- NbNiCuAl (P-6m2, hexagonal): SevenNet-l3i5 (machine-learned potential) isotropic shear modulus μ (Hill approximation) 44.30 GPa, Young's modulus (Voigt–Reuss–Hill average) 122.4 GPa, single-crystal elastic constant C11 231.1 GPa, single-crystal elastic constant C12 161.5 GPa, single-crystal elastic constant C13 127.1 GPa, single-crystal elastic constant C33 253.1 GPa
- CaCuGa6 (P4/mmm, tetragonal): MACE-MPA-0 (machine-learned potential) isotropic shear modulus μ (Hill approximation) 23.35 GPa, Young's modulus (Voigt–Reuss–Hill average) 61.35 GPa, single-crystal elastic constant C11 81.41 GPa, single-crystal elastic constant C12 32.72 GPa, single-crystal elastic constant C13 42.78 GPa, single-crystal elastic constant C33 100.0 GPa
- Ti3PtO (Pm-3m): SevenNet-0 (machine-learned potential) isotropic shear modulus μ (Hill approximation) 29.33 GPa, Young's modulus (Voigt–Reuss–Hill average) 83.30 GPa, single-crystal elastic constant C11 191.7 GPa, single-crystal elastic constant C12 164.9 GPa, single-crystal elastic constant C44 49.19 GPa, Poisson's ratio (Voigt–Reuss–Hill average) 0.420
- HfMoZr4N6 (Pm): DFT-r2SCAN isotropic shear modulus μ (Hill approximation) 146.0 GPa, Young's modulus (Voigt–Reuss–Hill average) 371.2 GPa, Poisson's ratio (Voigt–Reuss–Hill average) 0.272, longitudinal acoustic velocity (polycrystalline average) 7.361 km s⁻¹, transverse sound velocity v_t of the polycrystalline aggregate 4.123 km s⁻¹, Debye temperature (elastic) 602.6 K
- BeCd3Te4 (I-42m): PET-OMAD-S (machine-learned potential) isotropic shear modulus μ (Hill approximation) 17.58 GPa, Young's modulus (Voigt–Reuss–Hill average) 46.46 GPa, single-crystal elastic constant C11 58.69 GPa, single-crystal elastic constant C12 34.93 GPa, single-crystal elastic constant C13 36.34 GPa, single-crystal elastic constant C33 57.55 GPa
- Pd3Au3Ag (P63/m, hexagonal): EAM (force field) isotropic shear modulus μ (Hill approximation) 37.33 GPa, Young's modulus (Voigt–Reuss–Hill average) 104.3 GPa, single-crystal elastic constant C11 227.5 GPa, single-crystal elastic constant C12 152.6 GPa, single-crystal elastic constant C13 125.7 GPa, single-crystal elastic constant C33 249.7 GPa
- K2GaCoO4 (Pm, monoclinic): DFT-PBEsol isotropic shear modulus μ (Hill approximation) 16.23 GPa, Young's modulus (Voigt–Reuss–Hill average) 42.72 GPa, max. Γ phonon freq. (computed cell) 675.8 cm^-1, maximum local spin moment 1.547 Bohr magnetons, Poisson's ratio (Voigt–Reuss–Hill average) 0.317, longitudinal acoustic velocity (polycrystalline average) 4.328 km s⁻¹
- Mo5Ir (Cmmm, orthorhombic): PET-OMat-S (machine-learned potential) isotropic shear modulus μ (Hill approximation) 86.10 GPa, Young's modulus (Voigt–Reuss–Hill average) 231.7 GPa, Poisson's ratio (Voigt–Reuss–Hill average) 0.346, longitudinal acoustic velocity (polycrystalline average) 5.544 km s⁻¹, transverse sound velocity v_t of the polycrystalline aggregate 2.692 km s⁻¹, Debye temperature (elastic) 360.0 K
- Hf5Ru4Zn (P4/mmm, tetragonal): MACE-MPA-0 (machine-learned potential) isotropic shear modulus μ (Hill approximation) 75.13 GPa, Young's modulus (Voigt–Reuss–Hill average) 196.6 GPa, single-crystal elastic constant C11 284.9 GPa, single-crystal elastic constant C12 119.5 GPa, single-crystal elastic constant C13 118.5 GPa, single-crystal elastic constant C33 256.9 GPa
- YZn2Al2 (I4/mmm, tetragonal): SevenNet-0 (machine-learned potential) isotropic shear modulus μ (Hill approximation) 19.85 GPa, Young's modulus (Voigt–Reuss–Hill average) 55.08 GPa, single-crystal elastic constant C11 96.84 GPa, single-crystal elastic constant C12 70.62 GPa, single-crystal elastic constant C13 70.12 GPa, single-crystal elastic constant C33 123.0 GPa
- CaIn2O4 (calcium indate) (Fd-3m, cubic): SevenNet-0 (machine-learned potential) isotropic shear modulus μ (Hill approximation) 37.59 GPa, Young's modulus (Voigt–Reuss–Hill average) 102.1 GPa, single-crystal elastic constant C11 148.8 GPa, single-crystal elastic constant C12 105.5 GPa, single-crystal elastic constant C44 54.36 GPa, Poisson's ratio (Voigt–Reuss–Hill average) 0.358
- InB4N5 (Imm2, orthorhombic): SevenNet-0 (machine-learned potential) isotropic shear modulus μ (Hill approximation) 148.3 GPa, Young's modulus (Voigt–Reuss–Hill average) 383.3 GPa, Poisson's ratio (Voigt–Reuss–Hill average) 0.292, longitudinal acoustic velocity (polycrystalline average) 9.937 km s⁻¹, transverse sound velocity v_t of the polycrystalline aggregate 5.386 km s⁻¹, Debye temperature (elastic) 917.9 K
- ordered Cd0.75Hg0.25Te (P-4m2, tetragonal): DFT-PBEsol isotropic shear modulus μ (Hill approximation) 14.08 GPa, Young's modulus (Voigt–Reuss–Hill average) 37.97 GPa, single-crystal elastic constant C11 64.83 GPa, single-crystal elastic constant C12 24.75 GPa, single-crystal elastic constant C13 36.03 GPa
- Ir5Ru7 (P3m1, trigonal): SevenNet-0 (machine-learned potential) isotropic shear modulus μ (Hill approximation) 52.88 GPa, Young's modulus (Voigt–Reuss–Hill average) 150.0 GPa, single-crystal elastic constant C11 370.3 GPa, single-crystal elastic constant C12 282.5 GPa, single-crystal elastic constant C13 260.4 GPa, single-crystal elastic constant C33 413.1 GPa
- V2Ni2PtPd (Pmm2, orthorhombic): SevenNet-0 (machine-learned potential) isotropic shear modulus μ (Hill approximation) 44.22 GPa, Young's modulus (Voigt–Reuss–Hill average) 122.6 GPa, max. Γ phonon freq. (computed cell) 233.6 cm^-1, mixing energy relative to V2Pt3Pd and V2Ni3Pd in the Pmm2 structure -23.12 meV per atom, Poisson's ratio (Voigt–Reuss–Hill average) 0.386, longitudinal acoustic velocity (polycrystalline average) 4.615 km s⁻¹
- PdCu7 (Fm-3m, cubic): GFN1-xTB (tight binding) isotropic shear modulus μ (Hill approximation) 22.66 GPa, Young's modulus (Voigt–Reuss–Hill average) 62.34 GPa, single-crystal elastic constant C11 103.2 GPa, single-crystal elastic constant C12 73.41 GPa, single-crystal elastic constant C44 30.04 GPa, Poisson's ratio (Voigt–Reuss–Hill average) 0.375
- GaSb (gallium antimonide), using the InSb cell parameters: DFT-PBEsol isotropic shear modulus μ (Hill approximation) 22.51 GPa, Young's modulus (Voigt–Reuss–Hill average) 48.14 GPa, single-crystal elastic constant C11 43.51 GPa, single-crystal elastic constant C12 6.20 GPa, single-crystal elastic constant C44 25.52 GPa, Poisson's ratio (Voigt–Reuss–Hill average) 0.070; vs expt.: unstrained GaSb (zincblende, F-43m): shear modulus 35.4 GPa (isotropic polycrystal average), Young's modulus 88 GPa (isotropic polycrystal average), Poisson's ratio 0.31
- Ba3Pd2Ga2 (Immm): PET-OMAD-S (machine-learned potential) isotropic shear modulus μ (Hill approximation) 8.89 GPa, Young's modulus (Voigt–Reuss–Hill average) 24.74 GPa, Poisson's ratio (Voigt–Reuss–Hill average) 0.391, longitudinal acoustic velocity (polycrystalline average) 2.812 km s⁻¹, transverse sound velocity v_t of the polycrystalline aggregate 1.189 km s⁻¹, Debye temperature (elastic) 130.5 K
- Al6BAs7 (R3m): PET-OMat-S (machine-learned potential) isotropic shear modulus μ (Hill approximation) 41.03 GPa, Young's modulus (Voigt–Reuss–Hill average) 103.3 GPa, single-crystal elastic constant C11 127.6 GPa, single-crystal elastic constant C12 44.68 GPa, single-crystal elastic constant C13 35.99 GPa, single-crystal elastic constant C33 153.8 GPa
- Cu3AsTe4 (I-42m, tetragonal): PET-OMat-S (machine-learned potential) isotropic shear modulus μ (Hill approximation) 15.32 GPa, Young's modulus (Voigt–Reuss–Hill average) 41.89 GPa, single-crystal elastic constant C11 68.05 GPa, single-crystal elastic constant C12 46.49 GPa, single-crystal elastic constant C13 45.23 GPa, single-crystal elastic constant C33 63.31 GPa
- ScAsO4 (scandium arsenate) (P21/c, monoclinic): SevenNet-l3i5 (machine-learned potential) isotropic shear modulus μ (Hill approximation) 105.1 GPa, Young's modulus (Voigt–Reuss–Hill average) 262.5 GPa, max. Γ phonon freq. (computed cell) 749.9 cm^-1, Poisson's ratio (Voigt–Reuss–Hill average) 0.248, longitudinal acoustic velocity (polycrystalline average) 8.143 km s⁻¹, transverse sound velocity v_t of the polycrystalline aggregate 4.712 km s⁻¹
- Cd3GeN (Pm-3m, cubic): PET-OMat-S (machine-learned potential) isotropic shear modulus μ (Hill approximation) 4.46 GPa, Young's modulus (Voigt–Reuss–Hill average) 13.09 GPa, single-crystal elastic constant C11 78.82 GPa, single-crystal elastic constant C12 60.62 GPa, single-crystal elastic constant C44 2.65 GPa, Poisson's ratio (Voigt–Reuss–Hill average) 0.467
- BaSrRu4P4 (Cmmm, orthorhombic): MACE-MPA-0 (machine-learned potential) isotropic shear modulus μ (Hill approximation) 46.36 GPa, Young's modulus (Voigt–Reuss–Hill average) 120.5 GPa, max. Γ phonon freq. (computed cell) 385.3 cm^-1, mixing energy relative to BaRu2P2 and SrRu2P2 in the I4/mmm structure 10.77 meV per atom, Poisson's ratio (Voigt–Reuss–Hill average) 0.299, longitudinal acoustic velocity (polycrystalline average) 5.017 km s⁻¹
- HfPb2GeO8 (Imm2, orthorhombic): PET-OMat-S+D3(BJ) (machine-learned potential) isotropic shear modulus μ (Hill approximation) 61.63 GPa, Young's modulus (Voigt–Reuss–Hill average) 164.2 GPa, Poisson's ratio (Voigt–Reuss–Hill average) 0.332, longitudinal acoustic velocity (polycrystalline average) 5.312 km s⁻¹, transverse sound velocity v_t of the polycrystalline aggregate 2.666 km s⁻¹, Debye temperature (elastic) 381.9 K